## KHg2RuCl8 [P-1]
r2SCAN+rVV10 results
net spin moment: 0.00 Bohr magnetons per atom

## AlNa$_3$Te$_3$ [P2$_1$/c]
r2SCAN+rVV10 results
net spin moment: 0.00 Bohr magnetons per atom

## Mn2S3 [R-3c], -0.5% biaxial strain in the (0001) plane
GGA-PBEsol results
net spin moment: 0.00 Bohr magnetons per atom

## B$_2$Ni$_2$Sc [I4/mmm]
r²SCAN results
net spin moment: 0.06 Bohr magnetons per atom

## Co$_4$Ta$_2$W$_3$ [P$\bar{3}$m1], on the lattice of Ta2W3Mo4
LDA results
net spin moment: 0.74 Bohr magnetons per atom

## As$_6$Zn [Cm]
HSE results
net spin moment: 0.00 Bohr magnetons per atom

## CuZn2AlSe4 [I-42m]
r2SCAN+rVV10 results
net spin moment: 0.00 Bohr magnetons per atom

## Ac$_3$AlCu$_2$O$_9$ [P$\bar{3}$m1]
r²SCAN results
net spin moment: 0.00 Bohr magnetons per atom

## K2PuO2F4 [C2/m]
r²SCAN results
net spin moment: 0.22 Bohr magnetons per atom

## Fe$_2$(SeO$_3$)$_3$ (iron(III) selenite) [P6$_3$/m]
RPBE results
remark: in its own antiferromagnetic order
net spin moment: 0.00 Bohr magnetons per atom

## O$_4$PbSn [P2$_1$2$_1$2]
r2SCAN+rVV10 results
net spin moment: 0.00 Bohr magnetons per atom

## Ca$_9$O$_{12}$Y$_2$ [C2/m]
HSE results
net spin moment: 0.00 Bohr magnetons per atom

## Mn$_3$NRu [Pmmm]
r²SCAN results
net spin moment: 0.00 Bohr magnetons per atom

## Bi$_5$Ni$_2$ScY$_2$ [I$\bar{4}$m2]
r2SCAN+rVV10 results
net spin moment: 0.00 Bohr magnetons per atom

## CGeMn$_2$ [P6$_3$/mmc]
r²SCAN results
net spin moment: 0.00 Bohr magnetons per atom

## USn [I41/amd]
optB86b-vdW results
net spin moment: 1.23 Bohr magnetons per atom

## TiV2Mo2 [Cmcm]
r²SCAN results
net spin moment: 0.05 Bohr magnetons per atom

## Pt3Ni2Au [P4/mmm], (110) surface, 7.7 Å film
v2-sregTM results
net spin moment: 0.44 Bohr magnetons per atom

## LuMnCo [Imma]
r²SCAN results
net spin moment: 1.32 Bohr magnetons per atom

## O$_4$Rb$_2$Zn$_3$ [C2/c]
r²SCAN results
net spin moment: 0.00 Bohr magnetons per atom

## CrRh$_5$Zn$_4$ [P4/mmm]
r²SCAN results
net spin moment: 0.00 Bohr magnetons per atom

## LaMg$_3$Mn$_2$O$_8$ [Amm2]
r²SCAN results
remark: the magnetic order is undecided
net spin moment: 0.50 Bohr magnetons per atom

## BaYCo$_4$O$_7$ (Y-114) [Cmc2$_1$]
r2SCAN+U results
net spin moment: 0.00 Bohr magnetons per atom

## Co$_3$Rh$_5$ [P4/mmm]
HSE results
net spin moment: 1.50 Bohr magnetons per atom